crystal	symmetry	functional	result	measured
orthorhombic Hg3S2I2	Imma, orthorhombic	r2SCAN+rVV10	energy above the hull (EAH) 0.0 meV per atom; atomization energy per atom 1.91 eV per atom; volumetric mass density 6.98 g/cm³; formation energy E_f calculated with spin–orbit coupling (SOC) -0.295 eV per atom	density = 7.045 g/cm³ (orthorhombic, X-ray density)
C5H4CaN2O5	P21/c	r2SCAN+rVV10	energy above the hull (EAH) 121 meV per atom; atomization energy per atom 5.36 eV per atom; volumetric mass density 2.18 g/cm³	-
monoclinic tin(II) hydroxychloride	C2/m, monoclinic	r2SCAN+rVV10	energy above the hull (EAH) 23 meV per atom; atomization energy per atom 3.71 eV per atom; volumetric mass density 4.16 g/cm³; formation energy E_f calculated with spin–orbit coupling (SOC) -1.213 eV per atom	-
Ba2MgCl6	P21/c	r2SCAN+rVV10	energy above the hull (EAH) 6 meV per atom; atomization energy per atom 4.33 eV per atom; volumetric mass density 3.44 g/cm³	-